First-principles data

According to PET-MAD-S 1.6 (machine-learned potential), triclinic MgZn3Si4As8 in P1, #1 has a volume of the unit cell of 352.8 Å³ and a number of atoms in the cell of 16.
At the r²SCAN level, tetragonal Rb2ZrBr5Cl in I4mm, #107 shows a volume of the unit cell (18 atoms) of 609.9 Å³.